compound; space group; case; theory; remark; result
C₆H₂Br₄; P2₁/c, no. 14; -; LDA; doubtful; mh* (harmonic average over directions) 1.235 m0
Sn₂Cd₂SiO₈; C2/m, no. 12; -; r²SCAN; doubtful; mh* (harmonic average over directions) 1.722 m0
C16H11BrO; P21/c; at 2 GPa; rev-vdW-DF2; -; mh* (harmonic average over directions) 3.224 m0
Ti₃La₄O₁₂; R3̄, no. 148; biaxially strained by +1.6% in the (0001) plane; GGA-PBEsol; -; "mh* (harmonic average over directions) 1.143 m0; E_strain 6.138 meV/atom; average in-plane stress (tensile positive) 5.281 GPa"